Crystal & Symmetry & Functional & Cell volume [Å³] & Number of atoms in the cell \\
\hline
trigonal Ba$_{10}$O$_{26}$P$_{6}$ & P$\bar{3}$ & DFT-r2SCAN & 689.6 & 42 \\